r2SCAN gives MnGa in I4/mmm a Mn 3d orbital occupancy per atom of 5.6, a centroid of the occupied Mn 3d PDOS (EF = 0) of -3.11 eV, a Ga 4s orbital occupancy per atom of 1.2, a centroid of the occupied Ga 4s PDOS (EF = 0) of -6.33 eV, a Ga 4p orbital occupancy per atom of 2.3 and a centroid of the occupied Ga 4p PDOS (EF = 0) of -3.36 eV.
r2SCAN+rVV10 gives hexagonal Mg(10-10) on CsCl-type TiTc(100), lattice match 4 a W_sep of 3.45 J m⁻², a minimum distance across the interface d_min of 2.74 Å and a work function difference (Mg minus TiTc) of -0.517 eV.
r2SCAN gives V3Cr3Ga2(10-11) surface in R32 (terminated by a half layer of V, with VCrGa beneath) a direction-averaged surface stress (tensile positive) of 1.2 N/m.
r2SCAN predicts that Sr3Ta2O7 in I4/mmm has a bulk modulus B0 of 164 GPa.
HSEsol gives TiSi4C5 in I-4 a computed band gap of 2.64 eV.
r2SCAN predicts that Na2InF5 in Cmcm has an energy separation ΔE to the next valence band of 0.06 eV.
r2SCAN predicts that Cd2Zn2S3Se in Cmm2 ([010] axis strained by +3.6%, remaining dimensions unchanged) has a lowest ω_opt(Γ) (< 0 if imaginary) of 56.40 cm^-1, a mean electronic dielectric constant ε∞ of 5.792 and a mean long-wavelength refractive index of 2.407.
HISS predicts that AgBiSb2Te4 in I4/mmm has an average volume per atom of 30.0 Å^3/atom.
N12 predicts that PbSrPBr in R3m has a ΘD (elastic) of 160.6 K.
r2SCAN predicts that SrCaMnSe3 in Cmcm has a mean-field critical temperature of 208 K, a TCW of -275 K, an energy span of the magnon dispersion of 26 meV, a maximum spin-wave velocity of 16 km s⁻¹ and a slowest magnon speed of 0.55 km s⁻¹.
r2SCAN gives LaMn3Ge2 in P63/mmc a (ρλ)_max (worst transport axis) of 23.0 ×10⁻¹⁶ Ω m² and a spin polarization of the current of 22 %.
r2SCAN predicts that NbRuSi in Ima2 has an Im ε_inter at ħω = 0.5 eV of 71, an Im ε_inter at ħω = 0.75 eV of 40, an Im ε_inter at ħω = 1 eV of 34, an Im ε_inter at ħω = 1.25 eV of 29, an Im ε_inter at ħω = 1.5 eV of 28 and an Im ε_inter at ħω = 2 eV of 31.
r2SCAN gives ScHf2Pd3 in Imma an avg. Bader vol. (Sc) of 11.7 Å3, an avg. Bader vol. (Hf) of 13.9 Å3 and an avg. Bader vol. (Pd) of 23.4 Å3.
r2SCAN predicts that LaSbAs in P-6m2 has a density of 6.705 g/cm^3, an average distance from each atom to its closest neighbor of 3.008 Å, a cell length a of 4.812 Å, a cell length c of 4.144 Å and a mean distance d_avg of the 12 nearest atoms from the La site of 3.466 Å.
HSE06 gives In5Ta5O4(CN2)F20 in Cm a computed direct band gap of 4.32 eV, a computed E_gap with SO coupling of 4.17 eV, a density of 4.15 g/cm^3 and a ΔE vs. competing phases of 32 meV per atom.
r2SCAN gives SmNi2As2 in P4/nmm an avg. Bader vol. (Sm) of 17.6 Å3, an avg. Bader vol. (Ni) of 13.0 Å3 and an avg. Bader vol. (As) of 18.7 Å3.
Stillinger-Weber (force field) predicts that CdHg5Se2Te4 in Cm has a bulk modulus B0 of 45 GPa.
r2SCAN+rVV10 gives sodium trichloromercurate in Pnma an energy above hull (E_hull) of 46 meV per atom, a cohesive energy per atom of 2.48 eV per atom, a density of 4.24 g/cm^3 and a heat of formation with spin-orbit effects included of -1.316 eV per atom.
r2SCAN predicts that LaNiSbO6 in P312 has a bulk modulus B0 of 153 GPa.
r2SCAN gives the (001) surface of MgAl2O4 in Cmcm (ending in O over Al, from the bulk band edges) a valence band maximum below the vacuum level of 7.47 eV.
r2SCAN+rVV10 predicts that the Cu3Au(111)/HfSiO4(100) interface has an interfacial separation of 2.02 Å.
r2SCAN+rVV10 gives copper(I) sulfide in Pn-3m a net magnetization of 0.00 μB per atom.
r2SCAN gives calcium oxide in P63/mmc an average phonon frequency of the Ca atoms of 245 cm^-1 and an average phonon frequency of the O atoms of 358 cm^-1.
r2SCAN predicts that ZrNiRhPt in Pmmm has a bulk modulus B0 of 217 GPa.
r2SCAN+rVV10 predicts that LaGd3O4Br4 in Amm2 has an electron band mass of 8.00 mₑ.
r2SCAN predicts that Ta4Mn3Fe in Pmmm has a CIELAB lightness of 81, an a* of -1, a b* of -1 and a CIE 1976 a,b chroma of 1.
r2SCAN predicts that aluminate sodalite Cd4Al6O12S (T/K = 600) has a median velocity of the phonons responsible for heat conduction of 2.5 km s⁻¹.
r2SCAN predicts that BaMg2Hf2O7 in I4/mmm (T/K = 300) has a median mean free path of heat-carrying phonons of 7.5 nm, a median velocity of the phonons responsible for heat conduction of 2.9 km s⁻¹ and a median heat-carrier lifetime of 3.1 ps.
r2SCAN predicts that Y3CoAlS7 in P63 has a net magnetization of 0.00 μB per atom.
r2SCAN predicts that YAgGe in P-62m has a modulus of elasticity in shear of 56.8 GPa, a Young's modulus E of 141 GPa, a lateral contraction ratio ν of 0.24, a density of 7.22 g/cm^3, a bulk modulus under hydrostatic loading of 90.8 GPa and a universal anisotropy of 0.08.
r2SCAN with spin–orbit coupling gives CsSrCrO4 in P21/m an orbital moment per Cr atom for M ∥ [0.18 0 1] of -0.009 Bohr magnetons and an orbital magnetic moment of chromium with spins along the b axis of -0.007 Bohr magnetons.
r2SCAN gives Li2IrGa in F-43m an Im ε_inter at ħω = 3 eV of 8.7 and an Im ε_inter at ħω = 5 eV of 3.3.